SrAg$_4$Bi [#216]
functional: r²SCAN
remark: metallic, and in good metals electrons carry most of the heat
bulk-to-shear modulus ratio: 2.91
v$_l$: 3.28 km s⁻¹
v$_t$: 1.59 km s⁻¹
Debye velocity: 1.79 km s⁻¹
Debye temperature: 189 K
glass limit of κ$_{lat}$: 0.45 W/m·K

Na4Ce3SnS8 [R-3m]
functional: r²SCAN
number of 5d electrons per cerium atom in filled states: 1.9
number of 5s electrons per tin atom in filled states: 1.9
centre of gravity of the occupied Sn 5s states with respect to the Fermi energy: -4.89 eV
number of 5p electrons per tin atom in filled states: 1.6

Ca$_2$Cu$_5$Zn$_{12}$ [#166]
functional: r²SCAN
formation energy per atom: -0.21 eV/atom

InAlTe$_3$ [#9], Dy atom occupying an In lattice site, in the growth that favours it most
functional: r2SCAN+rVV10 with HSE06 band edges
ΔH$_f$ (E$_F$ = E$_{VBM}$ + E$_g$/2): 1.36 eV

Cu2ZnSiS4 [Pmn21]
functional: HSE
theoretical lowest direct bandgap: 2.68 eV
experiment: smallest direct gap = 3.39 eV (wurtz-stannite, single crystal, E perpendicular to c, extrapolated to 0 K, piezoreflectance)

A15 W(110)/tetragonal InGaAs$_2$(100) [zincblende (110)] interface
functional: r2SCAN+rVV10
remark: this method failed a lab check: work of separation
work of separation: 3.10 J/m2

Mg$_7$Zn$_2$ [#164]
functional: r²SCAN
ħω_p (intraband, unscreened): 6.93 eV
smallest principal value of unscreened ħω_p: 6.80 eV
lowest plasmon frequency: 11.25 eV
plasmonic figure of merit −ε′/ε″ at 633 nm: 2.2
total solar absorptance of an opaque surface: 13 %
fraction of daylight transmitted by a 10-nm-thick film: 19 %

Bi$_3$Ge$_6$MoO$_{18}$ [#143]
functional: r2SCANh
formation energy per atom: -1.62 eV/atom